With r2SCAN, we obtain for amorphous 21.9In2O3·43.8ZnO·20.3Ga2O3·14.1Al2O3 (remark: a learned potential made the glass) a static dielectric constant of 12.444.

Calculations on amorphous strontium boron silicon oxynitride (B/(Sr+B+Si) = 0.35, Si/(Sr+B+Si) = 0.29, N/(N+O) = 0.05) with r2SCAN (remark: a learned potential made the glass) yield a static dielectric constant of 8.156.